{"compound": "NbNiGe", "space_group": "No. 189", "method": "PET-OMat-S (machine-learned potential)", "K_0 [GPa]": 177}
{"compound": "C22H30MgN4O12", "space_group": "No. 2", "method": "r2SCAN+rVV10", "hole effective mass m_h* at 3° from [001] [m0]": 3.2, "effective mass of holes at an angle of 25° to [110] [m0]": 42}
{"compound": "YCr2C2", "space_group": "Fddd", "method": "r2SCAN", "largest sphere-integrated spin magnetisation [μ_B]": 1.24, "altermagnetic stabilisation energy, min E_other − min E_AM [meV per magnetic atom]": -80}
{"compound": "Zn2InAsN4", "space_group": "No. 31", "method": "AFQMC on the volume (with the RPA's size correction)", "AFQMC bulk modulus [GPa]": 157, "AFQMC equilibrium volume [Å3/atom]": 12.38, "relative AFQMC correction to the equilibrium volume [%]": 0.3}
{"compound": "ScZrAl", "space_group": "No. 107", "method": "r2SCAN", "N(E_F) [per eV per atom]": 0.69}
{"compound": "CuAlTe2", "space_group": "I-42d", "system": "Al on Te's site", "method": "r2SCAN+rVV10 with HSE06 band edges", "remark": "further charges may be stable", "ZPL (h⁺ capture at q = -1) [eV]": 1.22, "lattice relaxation energy for hole capture by the -1 charge state [eV]": 0.18, "average phonon energy ⟨ħω⟩ for hole trapping at a defect of charge -1 [meV]": 22, "lower limit of the Huang-Rhys parameter for hole capture at q = -1": 8.3, "classical energy barrier for hole capture by multiphonon emission at charge -1 [eV]": 1.46, "E_em (radiative h⁺ capture, initial charge -1) [eV]": 1.03}
{"compound": "NbVMo4", "space_group": "Cmmm", "method": "HSE06", "lowest optical phonon frequency at Γ (imaginary shown as negative) [cm⁻¹]": 194.0}
{"compound": "hexagonal zinc indium sulfide", "space_group": "No. 164", "method": "r2SCAN+rVV10", "energy offset between the first and second valence bands [eV]": 0.00}
{"compound": "RbLiTeF6", "space_group": "No. 149", "method": "PET-MAD-S 1.6 (machine-learned potential)", "E_f [eV atom⁻¹]": -2.61}
{"compound": "In2BiSb", "space_group": "No. 122", "method": "r2SCAN+rVV10", "K_0 [GPa]": 42}
{"compound": "ScPd5Se", "space_group": "No. 123", "method": "r2SCAN", "imaginary part of the interband dielectric function at 0.5 eV": 37, "imaginary part of the interband dielectric function at 0.75 eV": 17, "imaginary part of the interband dielectric function at 1 eV": 20, "imaginary part of the interband dielectric function at 1.25 eV": 38, "imaginary part of the interband dielectric function at 1.5 eV": 44, "imaginary part of the interband dielectric function at 2 eV": 23}
{"compound": "BiGaCrO5", "space_group": "No. 15", "method": "r2SCAN+U", "magnitude of m_s(Cr) with SOC [μ_B]": 1.89, "net spin magnetisation including spin-orbit coupling [μB per formula unit]": 1.99}